First-principles data

According to r2SCAN meta-GGA, La2Au4Zn3Sn (P-4m2) has a mean atoms-in-molecules (AIM) charge on La of 1.68 e, a mean atoms-in-molecules (AIM) charge on Au of -1.09 e, a mean atoms-in-molecules (AIM) charge on Zn of 0.26 e and a mean atoms-in-molecules (AIM) charge on Sn of 0.25 e. According to r2SCAN meta-GGA, IrSi3As2 (P1) has a mean atoms-in-molecules (AIM) charge on Ir of -1.23 e, a mean atoms-in-molecules (AIM) charge on Si of 1.05 e and a mean atoms-in-molecules (AIM) charge on As of -0.96 e. According to r2SCAN meta-GGA, Sr2Pt2Al (C2/c) has a mean atoms-in-molecules (AIM) charge on Sr of 1.33 e, a mean atoms-in-molecules (AIM) charge on Pt of -1.95 e and a mean atoms-in-molecules (AIM) charge on Al of 1.24 e. According to r2SCAN meta-GGA, AgSe2 (Pnnm) has a mean atoms-in-molecules (AIM) charge on Ag of 0.41 e and a mean atoms-in-molecules (AIM) charge on Se of -0.20 e. According to r2SCAN meta-GGA, La2CoGe (P2_1/m) has a mean atoms-in-molecules (AIM) charge on La of 1.17 e, a mean atoms-in-molecules (AIM) charge on Co of -0.99 e and a mean atoms-in-molecules (AIM) charge on Ge of -1.34 e. According to r2SCAN meta-GGA, PdAgAu6 (P4/mmm) has a mean atoms-in-molecules (AIM) charge on Pd of 0.08 e, a mean atoms-in-molecules (AIM) charge on Ag of 0.31 e and a mean atoms-in-molecules (AIM) charge on Au of -0.07 e. According to r2SCAN meta-GGA, Pd2Ag5Al (Pbam) has a mean atoms-in-molecules (AIM) charge on Pd of -0.71 e, a mean atoms-in-molecules (AIM) charge on Ag of -0.04 e and a mean atoms-in-molecules (AIM) charge on Al of 1.59 e. At the r2SCAN meta-GGA level, YMgAu4Al2 (R-3m) shows a mean atoms-in-molecules (AIM) charge on Y of 1.82 e, a mean atoms-in-molecules (AIM) charge on Mg of 1.64 e, a mean atoms-in-molecules (AIM) charge on Au of -1.65 e and a mean atoms-in-molecules (AIM) charge on Al of 1.57 e.